First-principles data

crystal; space group; functional; result
Ni3Sn-type LaAl3; P63/mmc; r2SCAN meta-GGA; "per-atom electron population of the occupied La(5d) states 2.5; mean energy of the filled lanthanum 5d states measured from the Fermi level -1.79 eV; per-atom electron population of the occupied La(4f) states 0.1; mean energy of the filled lanthanum 4f states measured from the Fermi level -1.23 eV; per-atom electron population of the occupied Al(3p) states 2.1; mean energy of the filled aluminum 3p states measured from the Fermi level -2.90 eV"
LiYb3Cd2; P-3m1; r2SCAN meta-GGA; "per-atom electron population of the occupied Yb(5d) states 2.0; mean energy of the filled ytterbium 5d states measured from the Fermi level -1.69 eV; per-atom electron population of the occupied Yb(4f) states 13.8; mean energy of the filled ytterbium 4f states measured from the Fermi level -0.35 eV; per-atom electron population of the occupied Cd(4d) states 9.9; mean energy of the filled cadmium 4d states measured from the Fermi level -8.94 eV"
RuAu2Zn5; I4/mmm; r2SCAN meta-GGA; "per-atom electron population of the occupied Ru(4d) states 8.1; mean energy of the filled ruthenium 4d states measured from the Fermi level -2.13 eV; per-atom electron population of the occupied Au(5d) states 9.8; mean energy of the filled gold 5d states measured from the Fermi level -5.21 eV; per-atom electron population of the occupied Zn(3d) states 10; mean energy of the filled zinc 3d states measured from the Fermi level -7.79 eV"
Rb2AgPS4; P-1; r2SCAN+rVV10; "per-atom electron population of the occupied Rb(4p) states 6.0; normalized first moment of the occupied Rb 4p projected density of states about the VBM -10.45 eV; per-atom electron population of the occupied Ag(4d) states 9.8; normalized first moment of the occupied Ag 4d projected density of states about the VBM -2.93 eV; per-atom electron population of the occupied P(3p) states 2.8; per-atom electron population of the occupied S(3p) states 4.8"
C16H20MnN6O8; P-1; r2SCAN+rVV10; "per-atom electron population of the occupied Mn(3d) states 5.2; normalized first moment of the occupied Mn 3d projected density of states about the VBM -1.84 eV; per-atom electron population of the occupied C(2p) states 2.4; normalized first moment of the occupied C 2p projected density of states about the VBM -6.42 eV; per-atom electron population of the occupied O(2p) states 4.9; normalized first moment of the occupied O 2p projected density of states about the VBM -5.20 eV"
Nd2SiO5; P21/c; r2SCAN meta-GGA; "per-atom electron population of the occupied Nd(5d) states 1.2; normalized first moment of the occupied Nd 5d projected density of states about the VBM -2.26 eV; per-atom electron population of the occupied Si(3p) states 0.9; normalized first moment of the occupied Si 3p projected density of states about the VBM -3.73 eV; per-atom electron population of the occupied O(2p) states 5.0; normalized first moment of the occupied O 2p projected density of states about the VBM -1.90 eV"
CdB12H12; Cc; r2SCAN+rVV10; "per-atom electron population of the occupied Cd(4d) states 10; normalized first moment of the occupied Cd 4d projected density of states about the VBM -7.58 eV; per-atom electron population of the occupied B(2p) states 2.4; normalized first moment of the occupied B 2p projected density of states about the VBM -2.78 eV; per-atom electron population of the occupied H(1s) states 1.0; normalized first moment of the occupied H 1s projected density of states about the VBM -2.88 eV"
TaRu; P4/mmm; r2SCAN meta-GGA; "per-atom electron population of the occupied Ta(5d) states 3.8; mean energy of the filled tantalum 5d states measured from the Fermi level -3.47 eV; per-atom electron population of the occupied Ru(4d) states 7.3; mean energy of the filled ruthenium 4d states measured from the Fermi level -3.43 eV"
Rb2GeS3; C2/m; r2SCAN+rVV10; "per-atom electron population of the occupied Rb(4p) states 6.0; normalized first moment of the occupied Rb 4p projected density of states about the VBM -9.85 eV; per-atom electron population of the occupied Ge(4s) states 1.2; normalized first moment of the occupied Ge 4s projected density of states about the VBM -9.51 eV; per-atom electron population of the occupied Ge(4p) states 2.2; per-atom electron population of the occupied S(3p) states 4.9"
TlCrO4Br; C2/m; r2SCAN meta-GGA; "per-atom electron population of the occupied Br(4p) states 5.2; normalized first moment of the occupied Br 4p projected density of states about the VBM -1.38 eV; per-atom electron population of the occupied O(2p) states 4.7; normalized first moment of the occupied O 2p projected density of states about the VBM -2.40 eV"
KTc2O2F9; P2/c; r2SCAN+rVV10; "per-atom electron population of the occupied K(3p) states 6.0; normalized first moment of the occupied K 3p projected density of states about the VBM -10.84 eV; per-atom electron population of the occupied Tc(4d) states 4.1; normalized first moment of the occupied Tc 4d projected density of states about the VBM -5.77 eV; per-atom electron population of the occupied O(2p) states 4.3; normalized first moment of the occupied O 2p projected density of states about the VBM -4.53 eV"
BaPd2SnAs; P4/nmm; r2SCAN meta-GGA; "per-atom electron population of the occupied Ba(5p) states 6.0; mean energy of the filled barium 5p states measured from the Fermi level -13.26 eV; per-atom electron population of the occupied Pd(4d) states 9.4; mean energy of the filled palladium 4d states measured from the Fermi level -3.11 eV; per-atom electron population of the occupied Sn(5s) states 1.5; mean energy of the filled tin 5s states measured from the Fermi level -7.35 eV"
La2Rh4GeP3; P-4m2; r2SCAN meta-GGA; "per-atom electron population of the occupied Ge(4s) states 1.3; mean energy of the filled germanium 4s states measured from the Fermi level -9.22 eV; per-atom electron population of the occupied Ge(4p) states 2.6; mean energy of the filled germanium 4p states measured from the Fermi level -3.71 eV; per-atom electron population of the occupied P(3p) states 3.5; mean energy of the filled phosphorus 3p states measured from the Fermi level -4.47 eV"
Ta2MoRh; Fm-3m; r2SCAN meta-GGA; "per-atom electron population of the occupied Ta(5d) states 3.8; mean energy of the filled tantalum 5d states measured from the Fermi level -3.15 eV; per-atom electron population of the occupied Mo(4d) states 5.5; mean energy of the filled molybdenum 4d states measured from the Fermi level -2.60 eV; per-atom electron population of the occupied Rh(4d) states 8.1; mean energy of the filled rhodium 4d states measured from the Fermi level -3.90 eV"
C8H4K2O4; P21/c; r2SCAN+rVV10; "per-atom electron population of the occupied O(2p) states 4.8; normalized first moment of the occupied O 2p projected density of states about the VBM -2.26 eV"
Ba4NpSe6; R-3c; r2SCAN+rVV10; "per-atom electron population of the occupied Ba(5p) states 6.0; normalized first moment of the occupied Ba 5p projected density of states about the VBM -12.62 eV; per-atom electron population of the occupied Np(6d) states 2.5; per-atom electron population of the occupied Np(5f) states 4.0; normalized first moment of the occupied Np 5f projected density of states about the VBM -0.69 eV; per-atom electron population of the occupied Se(4p) states 5.1"
Ag5AtF4; C2/m; r2SCAN meta-GGA; "per-atom electron population of the occupied Ag(4d) states 9.9; mean energy of the filled silver 4d states measured from the Fermi level -2.59 eV; per-atom electron population of the occupied At(6p) states 5.2; mean energy of the filled astatine 6p states measured from the Fermi level -3.00 eV; per-atom electron population of the occupied F(2p) states 5.7; mean energy of the filled fluorine 2p states measured from the Fermi level -4.25 eV"
HfCu2Zn; P6_3/mmc; r2SCAN meta-GGA; "per-atom electron population of the occupied Hf(5d) states 3.5; mean energy of the filled hafnium 5d states measured from the Fermi level -2.40 eV; per-atom electron population of the occupied Cu(3d) states 9.7; mean energy of the filled copper 3d states measured from the Fermi level -3.59 eV; per-atom electron population of the occupied Zn(3d) states 9.9; mean energy of the filled zinc 3d states measured from the Fermi level -7.33 eV"
VRh6Sb; P4/mmm; r2SCAN meta-GGA; "per-atom electron population of the occupied V(3d) states 3.7; mean energy of the filled vanadium 3d states measured from the Fermi level -2.44 eV; per-atom electron population of the occupied Rh(4d) states 8.2; mean energy of the filled rhodium 4d states measured from the Fermi level -2.94 eV; per-atom electron population of the occupied Sb(5s) states 1.5; mean energy of the filled antimony 5s states measured from the Fermi level -10.43 eV"
K2SmMoO4(PO4); Ibca; r2SCAN meta-GGA; "per-atom electron population of the occupied K(3p) states 6.0; normalized first moment of the occupied K 3p projected density of states about the VBM -11.10 eV; per-atom electron population of the occupied Sm(5d) states 1.2; normalized first moment of the occupied Sm 5d projected density of states about the VBM -2.89 eV; per-atom electron population of the occupied Mo(4d) states 3.4; normalized first moment of the occupied Mo 4d projected density of states about the VBM -3.50 eV"
ScNiSn2; Cmcm; r2SCAN meta-GGA; "per-atom electron population of the occupied Sc(3d) states 1.8; mean energy of the filled scandium 3d states measured from the Fermi level -1.86 eV; per-atom electron population of the occupied Ni(3d) states 9.0; mean energy of the filled nickel 3d states measured from the Fermi level -2.20 eV; per-atom electron population of the occupied Sn(5s) states 1.4; mean energy of the filled tin 5s states measured from the Fermi level -8.27 eV"
Ba3Ga3Ge2; Cmcm; r2SCAN meta-GGA; "per-atom electron population of the occupied Ge(4s) states 1.4; mean energy of the filled germanium 4s states measured from the Fermi level -8.49 eV; per-atom electron population of the occupied Ge(4p) states 3.4; mean energy of the filled germanium 4p states measured from the Fermi level -2.41 eV"
CaPbSn2S4; P2/m; r2SCAN+rVV10; "per-atom electron population of the occupied Pb(6s) states 1.9; normalized first moment of the occupied Pb 6s projected density of states about the VBM -8.07 eV; per-atom electron population of the occupied Pb(6p) states 1.6; per-atom electron population of the occupied Sn(5s) states 1.9; normalized first moment of the occupied Sn 5s projected density of states about the VBM -6.16 eV; per-atom electron population of the occupied Sn(5p) states 1.6"
KNa2PbF8; P2/m; r2SCAN meta-GGA; "per-atom electron population of the occupied K(3p) states 6.0; normalized first moment of the occupied K 3p projected density of states about the VBM -9.14 eV; per-atom electron population of the occupied Pb(6s) states 0.8; normalized first moment of the occupied Pb 6s projected density of states about the VBM -5.69 eV; per-atom electron population of the occupied Pb(6p) states 0.7; normalized first moment of the occupied Pb 6p projected density of states about the VBM -2.52 eV"
YbMgNi4; F-43m; r2SCAN meta-GGA; "per-atom electron population of the occupied Yb(5d) states 2.8; mean energy of the filled ytterbium 5d states measured from the Fermi level -2.87 eV; per-atom electron population of the occupied Yb(4f) states 13.6; per-atom electron population of the occupied Ni(3d) states 8.9; mean energy of the filled nickel 3d states measured from the Fermi level -1.84 eV"
BaB2Se4; Cc; r2SCAN+rVV10; "per-atom electron population of the occupied Ba(5p) states 6.0; normalized first moment of the occupied Ba 5p projected density of states about the VBM -12.65 eV; per-atom electron population of the occupied B(2p) states 2.4; per-atom electron population of the occupied Se(4p) states 4.5; normalized first moment of the occupied Se 4p projected density of states about the VBM -2.38 eV"
Fe6BP; C2; r2SCAN meta-GGA; "per-atom electron population of the occupied Fe(3d) states 6.8; mean energy of the filled iron 3d states measured from the Fermi level -2.82 eV; per-atom electron population of the occupied B(2p) states 2.9; mean energy of the filled boron 2p states measured from the Fermi level -4.36 eV; per-atom electron population of the occupied P(3p) states 3.9; mean energy of the filled phosphorus 3p states measured from the Fermi level -5.87 eV"
CaBi2TiO6; R3; r2SCAN meta-GGA; "per-atom electron population of the occupied O(2p) states 5.0; normalized first moment of the occupied O 2p projected density of states about the VBM -2.38 eV"
Ba3Rh3In2; Pnma; r2SCAN meta-GGA; "per-atom electron population of the occupied In(5p) states 2.2; mean energy of the filled indium 5p states measured from the Fermi level -2.18 eV"
Sr2MgAs2; Ibam; r2SCAN+rVV10; "per-atom electron population of the occupied As(4s) states 1.8; normalized first moment of the occupied As 4s projected density of states about the VBM -9.58 eV; per-atom electron population of the occupied As(4p) states 5.0; normalized first moment of the occupied As 4p projected density of states about the VBM -1.42 eV"
Sc4SiTe3; P2/c; r2SCAN meta-GGA; "per-atom electron population of the occupied Sc(3d) states 1.9; mean energy of the filled scandium 3d states measured from the Fermi level -2.61 eV; per-atom electron population of the occupied Si(3p) states 3.4; mean energy of the filled silicon 3p states measured from the Fermi level -2.27 eV; per-atom electron population of the occupied Te(5s) states 1.7; mean energy of the filled tellurium 5s states measured from the Fermi level -12.45 eV"
CoPTe; Pca21; r2SCAN meta-GGA; "per-atom electron population of the occupied Co(3d) states 7.9; normalized first moment of the occupied Co 3d projected density of states about the VBM -1.66 eV; per-atom electron population of the occupied P(3p) states 3.5; normalized first moment of the occupied P 3p projected density of states about the VBM -3.47 eV; per-atom electron population of the occupied Te(5s) states 1.8; normalized first moment of the occupied Te 5s projected density of states about the VBM -11.78 eV"